Calculated properties

Q: What does MACE-MPA-0 (machine-learned potential) give for TiMgS3 (space group C2/c, no. 15)?
A: The wavenumber of the lowest-lying optical phonon at the Brillouin zone centre (negative if imaginary) is 62.49 cm⁻¹.

Task: estimate the r2SCAN result for In9Ni2Sr (space group P6/mmm, no. 191) (remark: metallic, and in good metals electrons carry most of the heat).
Answer: Pugh's ductility index (B/G) 3.80, longitudinal sound velocity v_L 3.28 km/s, sound velocity v_T (shear mode) 1.45 km/s, Debye velocity 1.63 km/s, Debye temperature θ_D 169 K and minimal lattice thermal conductivity (k_min) 0.42 W/(m K)

Q: What does r2SCAN give for the (001) surface of Cs2SnO3 (cesium stannate) (space group C2/m, no. 12)?
A: The surface energy σ is 0.25 J m-2.

Task: estimate the r2SCAN+rVV10 result for C12H24N2O2 (space group P21/c).
Answer: N quadrupolar coupling constant C_Q (absolute value) 4.32 MHz and position of the highest-frequency peak in the nitrogen NQR spectrum 3.54 MHz

Q: What does r2SCAN+rVV10 give for InI(111) grown on NaInSe2(10-14)?
A: The work of separation is 0.36 J m-2, the shortest interatomic distance across the interface is 3.04 Å and the interface dipole potential step ΔV is 0.11 eV.

Q: What does r2SCAN give for Sc3Ni7Cu2 (space group R-3m)?
A: The unscreened plasma frequency is 2.74 eV, the rms band velocity at the Fermi level is 2.36 ×10⁵ m/s, the ρλ is 16.7 ×10⁻¹⁶ Ω m², the ω_p,min is 2.51 eV, the maximum plasma energy ħω_p is 2.85 eV and the resistivity scaling figure of merit ρλ for the best axis is 16.2 ×10⁻¹⁶ Ω m².

Task: estimate the r2SCAN+rVV10 result for La8As3Te4Se (space group R-3m).
Answer: Im ε_inter at ħω = 0.5 eV 21, Im ε_inter at ħω = 0.75 eV 20, Im ε_inter at ħω = 1 eV 6.0, Im ε_inter at ħω = 1.25 eV 2.7, Im ε_inter at ħω = 1.5 eV 1.6 and Im ε_inter at ħω = 2 eV 1.8

Q: What does r2SCAN give for MgTi2ON2 (space group P4/nmm)?
A: The theoretical energy gap is 0.00 eV.

Task: estimate the r2SCAN+rVV10 result for Ce2LiRb3Se6 (space group C2/m, no. 12).
Answer: band center ε_4p − E_VBM of occupied Se states -0.99 eV

Task: estimate the r2SCAN result for W substituting for Ti (site 3 of 4) in Ti5Nb3CN7 (space group Cm) (1 in 10).
Answer: average DOS within approximately ±0.4 eV of the Fermi level 0.365 states/eV per atom

Q: What does PBEsol give for Au2AgIn2Sn (space group P-4m2)?
A: The wavenumber of the lowest-lying optical phonon at the Brillouin zone centre (negative if imaginary) is 39.09 cm⁻¹.

Q: What does r2SCAN give for Zn5PtPd4 (space group P4/mmm, no. 123)?
A: The formation enthalpy is -0.60 eV/atom.